Calculations on Ca6Cu2Si7 [C2/m] with DFT (r2SCAN) yield a cell volume V (Z = 2) of 628.2 Å³.
Calculations on InVO4 [I4_1/amd] with r2SCAN+D3(BJ)-ATM yield a unit cell volume of 291.7 Å³ and a number of formula units Z of 4.
With MACE-MPA-0 (machine-learned potential), we obtain for AgAlSeS [I2_12_12_1] a volume of the unit cell (16 atoms) of 376.3 Å³.
With DFT (r2SCAN), we obtain for Mg2ZnCdO4 [I-4] a unit cell volume of 204.7 Å³ and a number of atoms in the cell of 16.
With DFT-PBEsol, we obtain for NaZnF3 [Pm-3m] a cell volume (5 atoms) of 63.70 Å³.
Calculations on MgMn2(BO3)2 [P2_12_12] with r2SCAN+U yield a unit-cell volume of 221.5 Å³ and a number of atoms in the cell of 22.
Calculations on LaCdGa2Al4 [P4/mmm] with DFT-PBEsol yield a cell volume V of 161.6 Å³, a number of formula units Z of 1 and a volume per atom of 20.20 Å³.
With DFT (r2SCAN), we obtain for Mn4Fe2Ga3 [P-3m1] a unit cell volume of 122.3 Å³ and a number of atoms in the cell of 9.
Calculations on C12H12O4 [C2/m] with optB88-vdW yield a cell volume (Z = 2) of 475.6 Å³.
With r2SCAN+U, we obtain for NaCaCo2F7 [Imma] a unit-cell volume of 556.6 Å³, a number of atoms in the cell of 44 and a volume per atom of 12.65 Å³.
With DFT (r2SCAN), we obtain for PbHfO3 [R-3c] a conventional cell volume (hexagonal axes) of 417.6 Å³, a number of formula units Z of 6 and a volume per atom of 13.92 Å³.
Calculations on PtAgCu3 [R3m] with DFT (LDA) yield a unit cell volume (hexagonal axes, Z = 3) of 194.8 Å³.